Q: What does SevenNet-0 (machine-learned potential) give for La2CuTiS6 [Fm-3m]?
A: The cell volume (40 atoms) is 813.6 Å³.

Q: What does revTPSS give for Ir2O8TiW [Pm]?
A: The cell volume (Z = 1) is 132.1 Å³ and the volume per atom is 11.01 Å³.